First-principles data

Li₇Rh (space group No. 225), applied [001]–[110] shear of +1.12%; PBEsol+DMFT; linear specific heat coefficient γ 7.440 mJ/(mol K²)
Nb₂PtTe₆ (space group No. 12); PBEsol+DMFT; linear specific heat coefficient γ 10.782 mJ/(mol K²)
Au₃PdBa₂Ge₄ (space group No. 115); r2SCAN; distance to the convex hull 22 meV/atom; E_coh 3.96 eV atom⁻¹; DOS(EF) 0.49 per eV per atom; band value of the electronic specific heat coefficient 11.6 mJ/(mol K²); calculated density 9.37 g/cm^3; spin-orbit-corrected formation energy per atom -0.575 eV atom⁻¹
farringtonite (Mg₃P₂O₈); r2SCAN; CV,m at 50 K 20 J/(mol K); CV,m at 100 K 72 J/(mol K); CV,m at 200 K 156 J/(mol K); CV,m at 298 K 208 J/(mol K); CV,m at 600 K 280 J/(mol K); CV,m at 1000 K 306 J/(mol K) [observed: heat capacity = 213.47 J/(mol K) (298 K)]